Calculated properties

Task: estimate the DFT-r2SCAN result for lithium zinc thiophosphate (I-4, no. 82).
Answer: mean energy of the longitudinal polar phonons 37 meV

Q: What does DFT-r2SCAN give for InSiZr4 (P4/mcc, no. 124)?
A: The In quadrupolar coupling magnitude is 152 MHz, the highest NQR transition frequency for In is 25.3 MHz, the electric field gradient Vzz at Si is 5.07 ×10²¹ V/m² and the asymmetry parameter η of the Si EFG tensor is 0.00.

Task: estimate the r2SCAN+rVV10 result for amorphous Te-As (31 at.% As, balance Te) (remark: a learned potential made the glass; this method failed its lab check; its conductivities tend to be low).
Answer: Allen–Feldman κ at 600 K 0.136 W/(m K)

Task: estimate the DFT-r2SCAN result for AgHfNi4 (F-43m, no. 216).
Answer: avg. Bader vol. (Hf) 12.7 Å3, avg. Bader vol. (Ni) 12.1 Å3 and avg. Bader vol. (Ag) 16.1 Å3

Task: estimate the DFT-r2SCAN result for AlB2Ir5Mg2 (P4/mbm, no. 127).
Answer: E_f -0.7 eV/atom

Q: What does DFT-r2SCAN give for La3O6Sn (R-3, no. 148)?
A: The separation between the self-trapped electron level and the bottom of the conduction band is 2.41 eV, the self-trapping energy EST for electrons is 1.33 eV and the Sn-site electron polaron level below the conduction band edge is 2.41 eV.

Q: What does DFT-r2SCAN give for Co2RuSc3Sn3 (P-62m, no. 189)?
A: The net magnetization is 0.0 μB/atom.

Task: estimate the PBEsol+D3(BJ) result for Ag2CsNaSe2 (P-3m1, no. 164).
Answer: E_f -0.6 eV/atom

When Er2O2S (P-3m1) is measured, the density is 8.16 g/cm³ (X-ray).
Task: estimate the DFT-r2SCAN result for erbium oxysulfide (P-3m1, no. 164).
Answer: shear modulus 76.2 GPa, elastic modulus (E) 193 GPa, Poisson's ratio 0.26, calculated density 8.38 g cm⁻³, bulk modulus under hydrostatic loading 137 GPa and universal anisotropy index A^U 0.12

Task: estimate the r2SCAN with HSE06 band edges result for Al-site Cr in YAG (YAG) (Ia-3d, no. 230) (site 16a at 0 0 0).
Answer: (+3/+2) charge transition level above the VBM 0.05 eV, (+3/+2) charge transition level below the CBM 6.20 eV, (+2/+1) charge transition level above the VBM 0.91 eV, (+2/+1) charge transition level below the CBM 5.34 eV, (+1/0) charge transition level above the VBM 2.05 eV and (+1/0) charge transition level below the CBM 4.21 eV

Q: What does DFT-r2SCAN give for GeMoSi5Ti2 (C2, no. 5)?
A: The lattice parameter along the a axis is 4.718 angstrom, the b is 8.194 angstrom, the c-axis length is 6.516 angstrom, the calculated density is 5.335 g cm⁻³, the average distance from each atom to its closest neighbor is 2.541 angstrom and the conventional unit-cell parameter β is 90.04 °.

Q: What does DFT-r2SCAN give for YMg2Zr5CN7 (I4mm)?
A: The ΔR between polarizations at 555 nm is 7 points.

Q: What does DFT-r2SCAN give for AgAu2Ga2Y (P-3m1, no. 164)?
A: The electric field gradient Vzz at Y is -1.92 ×10²¹ V/m², the asymmetry parameter η of the Y EFG tensor is 0.00, the electric field gradient Vzz at Ga is 8.70 ×10²¹ V/m², the asymmetry parameter η of the Ga EFG tensor is 0.00, the Ga quadrupolar coupling magnitude is 36.0 MHz and the highest NQR transition frequency for Ga is 18.0 MHz.

Task: estimate the r2SCAN+U result for CrCu6O8 (Fm-3m, no. 225).
Answer: Cu–O nearest-neighbor distance 1.90 angstrom and Cr–O nearest-neighbor distance 2.12 angstrom

Task: estimate the DFT-HSE06 result for C6H18F4O2P2Si (P21/c, no. 14).
Answer: calculated bandgap 8.2 eV

Task: estimate the DFT-r2SCAN result for K2Np3O12V (C2/m, no. 12).
Answer: hull distance 104 meV atom⁻¹, E_coh 5.77 eV/atom, calculated density 5.58 g cm⁻³ and formation energy with SOC -2.843 eV/atom

Task: estimate the PBEsol+SOC result for L10 AgAu (P4/mmm, no. 123).
Answer: λep 0.16, percentage of the electron-phonon coupling constant λ from the three lowest branches 66 %, Tc 0.00 K, anisotropic superconducting transition temperature 0.00 K, phonon-enhanced Sommerfeld coefficient 1.5 mJ/(K² mol of formula units) and density of states at the Fermi level for both spins 0.28 per eV per atom

Q: What does MS-B86bl give for AuO2Sr (C2/m, no. 12) (remark: doubtful)?
A: The hole eff. mass (directional harmonic avg.) is 1.545 m₀.

Task: estimate the DFT-r2SCAN result for Ti2C (Fd-3m).
Answer: calculated bandgap 0.0 eV

Task: estimate the DFT (LDA) result for a (110)-oriented film of Al3MnNi2 (about 8 Å thick, with Zn for the outermost Al).
Answer: net magnetization 0.5 μB/atom

Q: What does DFT-r2SCAN give for TiSnWO6 (P21/c)?
A: The calculated density is 6.73 g cm⁻³, the energy relative to competing phases is 13 meV atom⁻¹ and the E_coh is 6.11 eV/atom.

Task: estimate the DFT-r2SCAN result for Na4O4Pt (C2/m, no. 12).
Answer: cohesion energy calculated with SO coupling 3.64 eV/atom

Q: What does BEEF-vdW give for In3Sn5 (Pmmm, no. 47)?
A: The average DOS within approximately ±0.4 eV of the Fermi level is 0.526 states/eV per atom.

Q: What does r2SCAN+rVV10 give for wurtz-stannite copper zinc silicon sulfide (010) covered by hexagonal zinc sulfide (10-10) [4H polytype]?
A: The ideal work of separation (W_sep) is 0.591 J m⁻², the shortest interatomic distance across the interface is 2.27 angstrom and the interfacial dipole energy is 0.358 eV.